DFT-r2SCAN predicts that RuIrPd (No. 156) has an unscreened plasma energy of the conduction electrons of 6.43 eV, a lowest principal unscreened plasma frequency of 4.41 eV, a quasi-static Q_LSPR (−ε1/ε2) at 633 nm of 0.75, an αs (opaque sample) of 22 %, a luminous transmittance of a 10 nm thick film of 10 % and an energy width ΔE of the hyperbolic window of 0.00 eV.

DFT-r2SCAN predicts that Nb₃V₈Mo (No. 156) has an unscreened plasma energy of the conduction electrons of 2.88 eV, a lowest principal unscreened plasma frequency of 2.14 eV, a ħω of the lowest plasmon of 10.23 eV, an αs (opaque sample) of 37 %, a luminous transmittance of a 10 nm thick film of 11 % and an energy width ΔE of the hyperbolic window of 0.00 eV.

DFT-r2SCAN predicts that Zr7Bi (Fm-3m) has an unscreened plasma energy of the conduction electrons of 4.51 eV, a ħω of the lowest plasmon of 16.07 eV, a quasi-static Q_LSPR (−ε1/ε2) at 633 nm of 0.05, an αs (opaque sample) of 38 %, a luminous transmittance of a 10 nm thick film of 22 % and an average interband ε₂ between 800 and 2500 nm of 42.

DFT-r2SCAN predicts that Mg4In4Ga (I4/mmm) has an unscreened plasma energy of the conduction electrons of 7.40 eV, a lowest principal unscreened plasma frequency of 7.31 eV, a ħω of the lowest plasmon of 11.64 eV, a quasi-static Q_LSPR (−ε1/ε2) at 633 nm of 1.5, an αs (opaque sample) of 14 % and a luminous transmittance of a 10 nm thick film of 12 %.

DFT-r2SCAN predicts that Y₅Ag₂Bi (No. 140) has an unscreened plasma energy of the conduction electrons of 2.07 eV, a lowest principal unscreened plasma frequency of 1.88 eV, a ħω of the lowest plasmon of 12.80 eV, a quasi-static Q_LSPR (−ε1/ε2) at 633 nm of 0.31, an αs (opaque sample) of 46 % and a luminous transmittance of a 10 nm thick film of 42 %.

DFT-r2SCAN predicts that Ba₃Zn₈ (No. 71) has an unscreened plasma energy of the conduction electrons of 3.66 eV, a lowest principal unscreened plasma frequency of 3.14 eV, a ħω of the lowest plasmon of 9.85 eV, a quasi-static Q_LSPR (−ε1/ε2) at 633 nm of 0.94, an αs (opaque sample) of 32 % and a luminous transmittance of a 10 nm thick film of 39 %.

DFT-r2SCAN predicts that La3Au2Zn3 (Cmcm) has an unscreened plasma energy of the conduction electrons of 2.82 eV, a lowest principal unscreened plasma frequency of 2.51 eV, a ħω of the lowest plasmon of 12.14 eV, a quasi-static Q_LSPR (−ε1/ε2) at 633 nm of 0.77, an αs (opaque sample) of 35 % and a luminous transmittance of a 10 nm thick film of 36 %.

DFT-r2SCAN predicts that Sc6Sb3As2Te (C2/m) has an unscreened plasma energy of the conduction electrons of 3.05 eV, a lowest principal unscreened plasma frequency of 2.88 eV, a ħω of the lowest plasmon of 16.33 eV, an αs (opaque sample) of 59 %, a luminous transmittance of a 10 nm thick film of 34 % and an energy width ΔE of the hyperbolic window of 0.00 eV.

DFT-r2SCAN gives Mg₇Ga₂ (No. 162) an unscreened plasma energy of the conduction electrons of 6.26 eV, a lowest principal unscreened plasma frequency of 5.99 eV, a ħω of the lowest plasmon of 11.88 eV, a quasi-static Q_LSPR (−ε1/ε2) at 633 nm of 2.0, an αs (opaque sample) of 13 % and a luminous transmittance of a 10 nm thick film of 17 %.

DFT-r2SCAN predicts that Y₂Cu₃Al₅ (No. 72) has an unscreened plasma energy of the conduction electrons of 4.31 eV, a lowest principal unscreened plasma frequency of 4.08 eV, a ħω of the lowest plasmon of 14.27 eV, an αs (opaque sample) of 40 %, a luminous transmittance of a 10 nm thick film of 29 % and an energy width ΔE of the hyperbolic window of 0.00 eV.

DFT-r2SCAN gives CrMnFe₂ (No. 99) an unscreened plasma energy of the conduction electrons of 3.45 eV, a lowest principal unscreened plasma frequency of 3.28 eV, a ħω of the lowest plasmon of 15.64 eV, an αs (opaque sample) of 41 %, a luminous transmittance of a 10 nm thick film of 19 % and an energy width ΔE of the hyperbolic window of 0.00 eV.

DFT-r2SCAN gives ThNi (No. 62) an unscreened plasma energy of the conduction electrons of 2.78 eV, a lowest principal unscreened plasma frequency of 2.42 eV, a ħω of the lowest plasmon of 14.10 eV, a quasi-static Q_LSPR (−ε1/ε2) at 633 nm of 0.25, an αs (opaque sample) of 35 % and a luminous transmittance of a 10 nm thick film of 19 %.

DFT-r2SCAN gives BaAu10Bi (Pmmm) an unscreened plasma energy of the conduction electrons of 3.95 eV, a lowest principal unscreened plasma frequency of 3.50 eV, a quasi-static Q_LSPR (−ε1/ε2) at 633 nm of 0.42, an αs (opaque sample) of 38 %, a luminous transmittance of a 10 nm thick film of 30 % and an energy width ΔE of the hyperbolic window of 0.00 eV.

DFT-r2SCAN gives Sc₂MgCu₂Au₂Al (No. 115) an unscreened plasma energy of the conduction electrons of 4.98 eV, a ħω of the lowest plasmon of 12.94 eV, a quasi-static Q_LSPR (−ε1/ε2) at 633 nm of 0.75, an αs (opaque sample) of 38 %, a luminous transmittance of a 10 nm thick film of 44 % and an energy width ΔE of the hyperbolic window of 0.00 eV.

DFT-r2SCAN predicts that Au2Be (I4/mmm) has an unscreened plasma energy of the conduction electrons of 8.67 eV, a lowest principal unscreened plasma frequency of 8.57 eV, a ħω of the lowest plasmon of 13.70 eV, a quasi-static Q_LSPR (−ε1/ε2) at 633 nm of 3.8, an αs (opaque sample) of 17 % and a luminous transmittance of a 10 nm thick film of 46 %.

DFT-r2SCAN gives Ca₃Ni₃Zn₈ (No. 71) an unscreened plasma energy of the conduction electrons of 4.41 eV, a lowest principal unscreened plasma frequency of 3.66 eV, a ħω of the lowest plasmon of 11.53 eV, a quasi-static Q_LSPR (−ε1/ε2) at 633 nm of 0.65, an αs (opaque sample) of 30 % and a luminous transmittance of a 10 nm thick film of 27 %.

DFT-r2SCAN gives CaRh3ZnSi (P-6m2) an unscreened plasma energy of the conduction electrons of 4.94 eV, a lowest principal unscreened plasma frequency of 3.06 eV, a ħω of the lowest plasmon of 11.73 eV, a quasi-static Q_LSPR (−ε1/ε2) at 633 nm of 0.60, an αs (opaque sample) of 35 % and a luminous transmittance of a 10 nm thick film of 32 %.

r²SCAN+U predicts that A-site-ordered perovskite GdCu₃Mn₄O₁₂ has an unscreened plasma energy of the conduction electrons of 2.07 eV, a ħω of the lowest plasmon of 9.33 eV, an αs (opaque sample) of 75 %, a luminous transmittance of a 10 nm thick film of 69 % and an average interband ε₂ between 800 and 2500 nm of 1.9.

DFT-r2SCAN predicts that MgPt₅Ga (No. 123) has an unscreened plasma energy of the conduction electrons of 5.81 eV, a lowest principal unscreened plasma frequency of 5.75 eV, a ħω of the lowest plasmon of 21.23 eV, a quasi-static Q_LSPR (−ε1/ε2) at 633 nm of 0.30, an αs (opaque sample) of 33 % and a luminous transmittance of a 10 nm thick film of 21 %.

DFT-r2SCAN gives Mg₅AgAu₄ (No. 123) an unscreened plasma energy of the conduction electrons of 8.30 eV, a lowest principal unscreened plasma frequency of 8.19 eV, a ħω of the lowest plasmon of 7.71 eV, a quasi-static Q_LSPR (−ε1/ε2) at 633 nm of 1.9, an αs (opaque sample) of 14 % and a luminous transmittance of a 10 nm thick film of 23 %.

DFT-r2SCAN gives Zr₂PdZn (No. 123) an unscreened plasma energy of the conduction electrons of 4.38 eV, a lowest principal unscreened plasma frequency of 4.21 eV, a ħω of the lowest plasmon of 13.91 eV, a quasi-static Q_LSPR (−ε1/ε2) at 633 nm of 0.33, an αs (opaque sample) of 40 % and a luminous transmittance of a 10 nm thick film of 27 %.

DFT-r2SCAN gives Hf₄SnC₂Te (No. 187) an unscreened plasma energy of the conduction electrons of 4.36 eV, a lowest principal unscreened plasma frequency of 2.13 eV, a ħω of the lowest plasmon of 18.90 eV, a quasi-static Q_LSPR (−ε1/ε2) at 633 nm of 0.03, an αs (opaque sample) of 46 % and a luminous transmittance of a 10 nm thick film of 34 %.

DFT-r2SCAN predicts that HoHg₂ (No. 191) has an unscreened plasma energy of the conduction electrons of 5.62 eV, a lowest principal unscreened plasma frequency of 4.81 eV, a ħω of the lowest plasmon of 10.76 eV, a quasi-static Q_LSPR (−ε1/ε2) at 633 nm of 0.23, an αs (opaque sample) of 40 % and a luminous transmittance of a 10 nm thick film of 30 %.

DFT-r2SCAN gives Sr₂TiRuO₆ (No. 123) an unscreened plasma energy of the conduction electrons of 2.41 eV, a lowest principal unscreened plasma frequency of 0.56 eV, a ħω of the lowest plasmon of 1.22 eV, a width of the transparency window above the plasmon of 1.20 eV, an αs (opaque sample) of 72 % and a luminous transmittance of a 10 nm thick film of 70 %.

DFT-r2SCAN predicts that Y₂Zn₆Al (No. 12) has an unscreened plasma energy of the conduction electrons of 4.90 eV, a lowest principal unscreened plasma frequency of 4.44 eV, a ħω of the lowest plasmon of 13.40 eV, a quasi-static Q_LSPR (−ε1/ε2) at 633 nm of 0.24, an αs (opaque sample) of 35 % and a luminous transmittance of a 10 nm thick film of 24 %.

r²SCAN+rVV10 gives Ba₂Pd₃AgSb₄ (No. 115) an unscreened plasma energy of the conduction electrons of 4.04 eV, a lowest principal unscreened plasma frequency of 3.12 eV, a ħω of the lowest plasmon of 11.96 eV, a quasi-static Q_LSPR (−ε1/ε2) at 633 nm of 0.52, an αs (opaque sample) of 44 % and a luminous transmittance of a 10 nm thick film of 57 %.

DFT-r2SCAN predicts that CaV2Ir2 (I4/mmm) has an unscreened plasma energy of the conduction electrons of 2.62 eV, a ħω of the lowest plasmon of 12.80 eV, an αs (opaque sample) of 48 %, a luminous transmittance of a 10 nm thick film of 27 %, an energy width ΔE of the hyperbolic window of 0.00 eV and an average interband ε₂ between 800 and 2500 nm of 38.

DFT-r2SCAN gives SrPt12B6 (R-3m) an unscreened plasma energy of the conduction electrons of 3.32 eV, a lowest principal unscreened plasma frequency of 3.06 eV, an αs (opaque sample) of 44 %, a luminous transmittance of a 10 nm thick film of 26 %, an energy width ΔE of the hyperbolic window of 0.00 eV and an average interband ε₂ between 800 and 2500 nm of 35.

DFT-r2SCAN predicts that YPd₄Ge (No. 51) has an unscreened plasma energy of the conduction electrons of 3.41 eV, a lowest principal unscreened plasma frequency of 2.33 eV, a ħω of the lowest plasmon of 12.36 eV, a quasi-static Q_LSPR (−ε1/ε2) at 633 nm of 0.13, an αs (opaque sample) of 40 % and a luminous transmittance of a 10 nm thick film of 21 %.

DFT-r2SCAN gives La₈In₂Bi (No. 12) an unscreened plasma energy of the conduction electrons of 2.08 eV, a lowest principal unscreened plasma frequency of 1.89 eV, a ħω of the lowest plasmon of 10.09 eV, a quasi-static Q_LSPR (−ε1/ε2) at 633 nm of 0.42, an αs (opaque sample) of 36 % and a luminous transmittance of a 10 nm thick film of 24 %.

DFT-r2SCAN gives Co₂CuAl₃ (No. 123) an unscreened plasma energy of the conduction electrons of 4.22 eV, a ħω of the lowest plasmon of 18.78 eV, a quasi-static Q_LSPR (−ε1/ε2) at 633 nm of 0.24, an αs (opaque sample) of 43 %, a luminous transmittance of a 10 nm thick film of 35 % and an average interband ε₂ between 800 and 2500 nm of 36.

DFT-r2SCAN gives La₂Ag₂Zn₃ (No. 12) an unscreened plasma energy of the conduction electrons of 3.68 eV, a lowest principal unscreened plasma frequency of 3.41 eV, a ħω of the lowest plasmon of 11.14 eV, a quasi-static Q_LSPR (−ε1/ε2) at 633 nm of 0.68, an αs (opaque sample) of 33 % and a luminous transmittance of a 10 nm thick film of 29 %.